Calculated properties

Formula & Functional & Remark & Vibrational entropy at 300 K [k_B per atom] & Zero-point energy [meV/atom] \\
\hline
a-(B₂O₃)₀.₃₂₆(ZnO)₀.₃₁₉(Al₂O₃)₀.₁₂₃(CaO)₀.₂₃₂ & r²SCAN+rVV10 & a learned potential made the glass & 1.95 & 98.8 \\
amorphous As21Sb16Se50Te13 & r²SCAN+rVV10 & a learned potential made the glass & 5.35 & 23.0 \\
amorphous Si50Al29Hf21 oxide & r²SCAN+rVV10 & a learned potential made the glass & 1.84 & 93.1 \\
Fe₇₄Co₇Nb₆B₁₃ metallic glass (at.%) & r2SCAN & a learned potential made the glass & 3.19 & 44.5 \\
Fe₇₄Zr₃Cu₁Si₁₃B₉ metallic glass (at.%) & r2SCAN & a learned potential made the glass & 3.19 & 44.6 \\
amorphous Cu55B16Zr16Co13 & r2SCAN & a learned potential made the glass & 3.62 & 41.1 \\
a-Ge₁₃Sb₉Te₇₈ (at.%) & r²SCAN+rVV10 & a learned potential made the glass & 6.00 & 17.7 \\
a-In₂₀As₈Te₇₂ (at.%) & r²SCAN+rVV10 & a learned potential made the glass & 5.94 & 17.9 \\
a-C₅₇H₄₃ (2.481 g/cc) & r²SCAN+rVV10 & a learned potential made the glass; the glass is under strong stress & 0.370 & 247 \\
a-(Al₂O₃)₀.₅₃(Y₂O₃)₀.₁₇₉(HfO₂)₀.₂₉₁ & r²SCAN+rVV10 & a learned potential made the glass & 1.96 & 80.2 \\
amorphous As5Te50S45 & r²SCAN+rVV10 & a learned potential made the glass & 5.11 & 27.6 \\
a-Si₀.₈₉Al₀.₁₁O₀.₅₁N₀.₉₅ & r²SCAN+rVV10 & a learned potential made the glass & 1.31 & 108 \\
a-Zr₀.₈₅Ba₀.₁₅O₁.₃₅N₀.₃₄ & r²SCAN+rVV10 & a learned potential made the glass & 2.45 & 64.7 \\
Fe₆₉Hf₁₇B₁₄ metallic glass (at.%) & r2SCAN & a learned potential made the glass & 3.45 & 42.0 \\
amorphous Hf74Ti14La12 oxide & r²SCAN+rVV10 & a learned potential made the glass & 2.48 & 66.8 \\
a-ZrO₂–HfO₂–SiO₂ (73 mol% ZrO₂, 19 mol% HfO₂, 8 mol% SiO₂) & r²SCAN+rVV10 & a learned potential made the glass & 2.25 & 70.9 \\
amorphous Fe79B11Si10 & r2SCAN & a learned potential made the glass & 3.10 & 45.3 \\
Co₄₅Fe₂₉Ta₅B₂₁ metallic glass (at.%) & r2SCAN & a learned potential made the glass & 3.04 & 48.6 \\
amorphous 14.7Na₂O·16.2K₂O·18.4BaO·50.7P₂O₅ & r²SCAN+rVV10 & a learned potential made the glass & 2.45 & 88.2 \\
Co₇₃Zr₉Ge₁₃B₅ metallic glass (at.%) & r2SCAN & a learned potential made the glass & 3.64 & 37.3 \\
Ta₆₂Ni₇Si₂₃B₈ metallic glass (at.%) & r2SCAN & a learned potential made the glass & 3.78 & 39.3 \\
a-(Ga₂O₃)₀.₃₅₁(SiO₂)₀.₃₇₈(WO₃)₀.₂₇ & r²SCAN+rVV10 & a learned potential made the glass; the cells have voids & 2.27 & 81.9 \\
a-Ni₆₀W₉Si₉N₂₂ (at.%) & r2SCAN & a learned potential made the glass & 3.15 & 50.5 \\
a-(Ta₂O₅)₀.₃₃₃(TiO₂)₀.₄₆₇(PbO)₀.₂ & r²SCAN+rVV10 & a learned potential made the glass & 2.51 & 69.7 \\